Computed values

formula; space group; system; method; work function [eV]
tetragonal TaNb2Mo3(1 1 0); P4/mmm; 9.0 Å thick; v2-sregTM; 4.6
Sc4Ir2Rh; R-3m; (0001) surface, 14.6 Å film; r2SCAN+D3(BJ)-ATM+SOC; 2.8
cubic Ni2NbAl(2 1 1); Fm-3m; spin-paired calculation; r2SCAN meta-GGA; 4.1
tetragonal BaNbRhAs2(1 0 1); I-4m2; Ba termination above Rh; r2SCAN meta-GGA; 1.8